Simulation summary

1. MnRhPdGe in I-4m2: r2SCAN meta-GGA quadrupole coupling size (Ge) 3.95 MHz, highest NQR line (Ge) 0.658 MHz